Crystal, Space group, System, Method, Remark, Result
Ba2Bi2O5, P2_1/c, -, r²SCAN, -, electronic permittivity 4.76; ionic permittivity 32.0; refractive index 2.18; birefringence 0.186; reflectance below the gap 0.138; electronic polarisability 22.5 Å³ per formula unit
LiDyS2, R-3m, electrons, r2SCAN with spin–orbit coupling, -, highest power factor over relaxation time (300 K) 11 ×10¹⁰ W/(m K² s); highest power factor over relaxation time (600 K) 31 ×10¹⁰ W/(m K² s); highest power factor over relaxation time (900 K) 56 ×10¹⁰ W/(m K² s)
Al8C3N4, R-3m, -, r2SCAN with spin–orbit coupling, "The undoped crystal's own electrons and holes change the coefficient by 10 μV/K or more up to 10²¹ per cm³ at 300 K, up to 10²¹ at 600 K and up to 10²¹ at 900 K, and the second set's often at heavier doping and lower temperature too. Those values, of which some even have their sign reversed, hang on the overlap, and on giving electrons and holes the same relaxation time. r2SCAN can close a real gap. HSE06 gives these bands no gap", "undoped Seebeck coefficient (a, 300 K) 0 μV/K; undoped Seebeck coefficient (a, 600 K) -1 μV/K; undoped Seebeck coefficient (a, 900 K) -3 μV/K"
Ba4NBr3, Pmn2_1, -, r2SCAN+rVV10, -, cohesive energy 3.93 eV/atom; density 4.26 g/cm³
BaIr, R-3m, "neutral V(Ba), 28-atom simulation cell, Ba-rich chemical potentials", GGA-PBEsol, doubtful, formation energy 2.78 eV
LiPuCl5, C2/c, -, HSE, -, computed band gap 2.63 eV
Ti6RhSb2, P-62m, -, r²SCAN, -, "electrons per atom (filled shells, Sb 5p) 3.8; band centre from the Fermi level (filled shells, Sb 5p) -3.90 eV"
Ni0.375Mg0.625TiO3, R-3, random alloy, HSE, -, computed band gap 4.50 eV
CrMoFe, Cmmm, -, vdW-DF, -, density of states within about 0.4 eV of the Fermi level 0.832 states/eV per atom; spin polarisation near the Fermi level 4.06 %; largest spin moment on one atom 2.277 μB
Cs2NaFe(CN)6, P2_1/c, -, r²SCAN, -, computed least direct gap 0.93 eV
Sr on In2AsP(110), -, -, r2SCAN with HSE06 band edges, this method failed a lab check: a barrier's change between two contacts on one III–V crystal; this method failed a lab check: a barrier's change between two nitrides or other such compounds on Si or Ge, electron barrier 0.00 eV; hole barrier 0.75 eV
KPb2BiCl8, P2/m, -, r2SCAN+rVV10, -, computed least direct gap 3.59 eV; computed band gap with spin-orbit coupling 2.29 eV
K2LiPO4, C2/m, -, r2SCAN shifted to the HSE06 gap, -, refractive index at long wavelengths 1.56; electronic permittivity 2.43; refractive index at 589 nm 1.57; birefringence at long wavelengths 0.009; birefringence at 589 nm 0.009; Abbe number 78
TlV2O6, C2/m, -, r²SCAN, -, wavelength (dip in reflectance) 660 nm; reflectance (dip in reflectance) 14 %
Rb3PmF6, P21/c, -, r²SCAN, -, distance to the next valence band 0.00 eV
Rb5Na2Er3(IO3)F15, P3m1, gap: G0W0, G0W0 from r2SCAN, 4f levels left out, "computed least direct gap by G0W0, before the exciton 8.30 eV"